Simulation summary

According to vdW-DF-cx, V2RbCsN4 (#216) has a heat of formation of -1.2 eV/atom.
According to r2SCAN+rVV10 shifted to the HSE06 gap, CH5BN2S (#62) has a na(589 nm) of 1.98, a RI at 589 nm (along b) of 1.63 and a refractive index at 589 nm for light polarized along c of 1.92.
At the r²SCAN level, Na8Si7O18 (#166) shows an energy separation ΔE to the next valence band of 0.00 eV.
At the r2SCAN+rVV10 with HSE06 band edges level, chromium substituting for copper in CdCuAgGeSe4 (#82) (remark: further charges may be stable) shows a (0/+) CTL above the VBM of 0.75 eV and a donor ionization energy (0/+) of 0.06 eV.
At the RS-DDH level, MnMgRbCsF6 (#47) shows a theoretical band gap of 7.7 eV.
According to r2SCAN with HSE06 band edges, an interstitial iron atom in rocksalt magnesium monoxide (remark: further charges may be stable) has a PL FWHM (300 K, hole capture, initial charge +1) of 0.79 eV.
At the r2SCAN shifted to the HSE06 gap level, Na3La9O27B8 (#189) shows an ordinary-ray index of refraction at a wavelength of 589 nm of 1.88 and a refractive index at 589 nm for light polarized along c of 1.82.
At the r2SCAN+rVV10 level, Zn3Be2SSe4 (#160) shows a theoretical band gap of 2.5 eV.
At the r²SCAN level, Ni9ZrSb2 (#123) shows a volume-normalized absorption cross section of a small nanosphere in water (400–700 nm) of 15 μm²/μm³ and a volume-normalized absorption cross section of a small nanosphere in water (700–1350 nm) of 3.3 μm²/μm³.
At the r²SCAN level, RuMgSi (#107) shows a reflectivity at 450 nm of 49 %, a reflectivity at 550 nm of 45 %, a reflectivity at 633 nm of 52 % and a reflectivity at 650 nm of 53 %.
According to r²SCAN, AlHfPt2 (#194) has a reflectivity at 450 nm of 40 %, a reflectivity at 550 nm of 34 %, a reflectivity at 633 nm of 42 % and a reflectivity at 650 nm of 44 %.
At the r²SCAN level, CuGd3O6 (#2) (remark: without LO-TO splitting) shows a highest optical phonon frequency at Γ of 633 cm-1.
According to r²SCAN, La2CaN2 (#71) has a magnetic moment of 0.1 μ_B/atom.
According to r²SCAN, AuCu3S2 (#1) has a distance to the convex hull of 48 meV per atom, a cohesion energy of 3.68 eV/atom, a D_calc of 7.13 g/cc and a formation energy with SOC of -0.170 eV/atom.
At the rVV10 level, a 2D sheet of ordered WSe1.5Te0.5 (#10) (2L) shows a directionally averaged hole effective mass (harmonic mean) of 0.969 m0.
According to r²SCAN, selenium substituting for bromine in KIBr2 (#166) (1 out of 14) has a net spin magnetization integrated over the cell of 1 Bohr magnetons and a highest spin moment of any atom of 0.398 Bohr magnetons.